## ordered Si0.75Ge0.25S1.5Se0.5 (P1)
rVV10 results
remark: doubtful: it relaxed to a cell whose proportions differ from the given one's by over 8%
K_0: 18 GPa

## La2Rh6B (Fm-3m)
r2SCAN meta-GGA results
K_0: 164 GPa